Simulation summary

Mg₇Hg₂ (P-3m1, no. 164), (11-20) surface | r2SCAN | H₂O adsorption energy ΔE_ads in the molecular state from r2SCAN -0.65 eV
ZrSi2-type hafnium digermanide, (001) surface | r2SCAN | H₂O adsorption energy ΔE_ads in the molecular state from r2SCAN -1.04 eV
SmTl3 (Pm-3m), (111) surface | r2SCAN | H₂O adsorption energy ΔE_ads in the molecular state from r2SCAN -0.79 eV